Q: What does r2SCAN+U+rVV10 give for Co3TeO8 (R-3m)?
A: The theoretical band gap in the presence of spin-orbit coupling is 0.00 eV.

Q: What does r2SCAN give for a pair of Al_La and La_Al antisite defects in tetragonal La5Al3 (I4/mcm) (charge: 0)?
A: The defect formation energy E_form of a closely spaced antisite pair is 0.53 eV.

Task: estimate the r2SCAN with spin–orbit coupling result for tetragonal BaCdPF (P4/nmm).
Answer: intrinsic Seebeck coefficient at 900 K -298 μV K⁻¹

Task: estimate the r2SCAN+rVV10 with HSE06 band edges result for copper(001) on germanium dioxide (110) (rutile structure).
Answer: barrier height ΦBn 1.16 eV

Task: estimate the rev-vdW-DF2 result for Mg(Ca) in rhombohedral Ca2PtAl3 (R-3m) (25% Mg doping).
Answer: DOS within ~0.4 eV of EF 0.433 states/eV per atom

Q: What does DD-RSH-CAM give for Co(i) in wurtzite aluminium nitride (remark: further charges may be stable)?
A: The full width at half maximum of the emission band at 300 K for electron capture at charge +2 is 0.65 eV.

Q: What does r2SCAN give for tetragonal Ni3PtAl4 (P4/mmm)?
A: The formation enthalpy is -0.75 eV per atom.

Q: What does r2SCAN give for rhombohedral Sc4Ni2Ru (R-3m)?
A: The Re(ε) at 633 nm is 0.16 and the imaginary part of the relative permittivity at 633 nm is 9.3.

Q: What does r2SCAN+rVV10 give for orthorhombic Y5Sb4Te (Immm) (remark: metallic, and in good metals electrons carry most of the heat)?
A: The bulk modulus divided by modulus of rigidity is 1.58, the longitudinal speed of sound is 4.52 km/s, the shear sound velocity is 2.65 km/s, the average sound speed v_avg is 2.94 km/s, the characteristic Debye temperature Θ is 283 K and the minimal lattice thermal conductivity (k_min) is 0.57 W m-1 K-1.

Task: estimate the r2SCAN+U shifted to the HSE06 gap result for monoclinic Bi2NiInO6 (Pc).
Answer: theoretical absorption onset energy minus bandgap 0.12 eV, lowest photon energy with direct absorption coefficient α_dir ≥ 10 μm⁻¹ 1.21 eV, coefficient of direct absorption for 589 nm light 9.2 per μm and photovoltaic efficiency limit of a 0.5 μm film from direct optical transitions 28.7 %

Task: estimate the HSE06 result for Se substituting for Si at the TiSi(111)/Si(001) interface (at a coverage of 1.12 × 10¹⁴ atoms cm⁻²) (remark: an idealized interface; the same calculation in r2SCAN failed its lab check).
Answer: energy with respect to the main interfacial site when replacing Si in the silicon interior 2.60 eV, energy for Si-site substitution in the third atomic layer of Si with respect to the main interfacial site 1.29 eV, relative defect energy of X_Si in the interface, referred to the main interface site 0.00 eV and energy for Si-site substitution in the TiSi interior with respect to the main interfacial site 1.98 eV

Task: estimate the r2SCAN+rVV10 result for tetragonal Ba2MgZnBi4 (I-4m2).
Answer: volumetric mass density 7.61 g/cm³

Task: estimate the Boltzmann equation in r2SCAN+rVV10 result for trigonal hafnium(IV) selenide (P-3m1) (temperature: 300).
Answer: isotropic average of the lattice thermal conductivity tensor at 300 K (Boltzmann transport, r2SCAN meta-GGA) 8.35 W m-1 K-1, lattice thermal conductivity along the least conductive direction at 300 K (BTE, r2SCAN) 2.21 W m-1 K-1, κL,max/κL,min at 300 K (r2SCAN, BTE) 5.15, r2SCAN Boltzmann-equation mean phonon linewidth relative to frequency at 300 K 2.76 % and fraction of the phonon thermal conductivity carried by interband tunneling at 300 K (r2SCAN BTE) 0.84 %

Q: What does r2SCAN give for ZrFe4Al8 (I4/mmm)?
A: The bulk elastic modulus is 128 GPa.

Task: estimate the r2SCAN result for orthorhombic Cs3KAu2O (Immm).
Answer: E_hull 43 meV/atom, cohesive energy 2.47 eV per atom, volumetric mass density 5.10 g/cm³ and SOC-corrected formation energy -0.638 eV per atom

Q: What does LAK give for rhombohedral Y2VIr3 (R-3m) (remark: doubtful: it includes the strain energy of another functional's geometry)?
A: The formation enthalpy is -0.94 eV per atom.